Q: What does r²SCAN give for Ba1 Ni1 S3 V1 (No. 63) (no spin)?
A: The density is 5.03 g/cm^3, the cohesion energy is 4.63 eV atom⁻¹ and the D(EF) is 0.994 per eV per atom.

Task: estimate the isotropic Eliashberg theory in r2SCAN result for Ge3 Hf3 Mo2 Re1 (No. 38).
Answer: superconducting critical temperature Tc (isotropic Migdal–Eliashberg, r2SCAN) 9.9 K